DFT results

## Nb10Ge6C [P-31m]
r²SCAN results
permittivity at 633 nm (ε1): -2.2
permittivity at 633 nm (ε2): 25

## Zn$_{3}$TeS$_{2}$ [Cc]
r²SCAN results
remark: signs depend on the cell's orientation
electrons' part of the Pockels coefficient (r33): 2.20 pm/V
electrons' part of the Pockels coefficient (r11): -1.47 pm/V
electrons' part of the Pockels coefficient (r62): 1.55 pm/V
electrons' part of the Pockels coefficient (r21): 1.56 pm/V
electrons' part of the Pockels coefficient (r42): -1.11 pm/V
electrons' part of the Pockels coefficient (r51): -1.07 pm/V

## MnInTaO$_{6}$ [P4$_{2}$nm]
r²SCAN+U results
bulk over shear modulus: 2.19
longitudinal sound speed: 6.97 km/s
transverse sound speed: 3.71 km/s
mean sound speed: 4.15 km/s
Debye temperature: 552 K
minimum lattice thermal conductivity: 1.6 W/(m K)

## C$_{14}$H$_{22}$O$_{8}$P$_{2}$S$_{2}$ [P$\bar{1}$]
r²SCAN+rVV10 results
elastic constant (C11): 18.7 GPa
elastic constant (C12): 14.5 GPa
elastic constant (C13): 8.2 GPa
elastic constant (C22): 23.2 GPa
elastic constant (C23): 10.0 GPa
elastic constant (C33): 21.5 GPa

## Cu$_{2}$ZrSe$_{2}$Te [Imm2]
r²SCAN+rVV10 results
volume: 24.4 Å³ per atom

## ScNiSb(110) [F$\bar{4}$3m] covered by C(110) [Fd$\bar{3}$m]
r²SCAN+rVV10 results
shortest distance across: 2.07 Å

## C9H5N [P-1], at 4 GPa
HLE16 results
remark: doubtful
hole mass (harmonic mean over directions): 2.920 m_e

## AgPbICl$_{2}$ [P2$_{1}$/m]
HSE results
calculated least direct gap: 2.89 eV
calculated band gap with spin-orbit coupling: 2.38 eV
calculated least direct gap with spin-orbit coupling: 2.45 eV

## CaMg$_{4}$Ga$_{2}$ [P4$_{2}$/mnm]
r²SCAN results
mean Bader basin volume (Ca): 16.4 Å³
mean Bader basin volume (Mg): 10.4 Å³
mean Bader basin volume (Ga): 49.9 Å³

## AlCrS3 [Cmc21]
HSE results
calculated least direct gap: 2.44 eV

## D022 titanium trialuminide
r²SCAN results
nearest neighbours (Al–Al): 2.70 Å
nearest neighbours (Ti–Al): 2.70 Å

## Cd$_{4}$Al$_{6}$MoO$_{16}$ [I$\bar{4}$3m], $\mathrm{Al_{Cd}}$
r²SCAN with HSE06 band edges results
remark: further charges may be stable
transition level above valence band (+1/0): 4.59 eV
transition level below conduction band (+1/0): 0.16 eV